First-principles data

Q: What does PBEsol+D3(BJ) give for Ga2PSb (Cm)?
A: The conventional cell volume is 565.5 Å³, the number of atoms in the cell is 24 and the volume per atom is 23.56 Å³.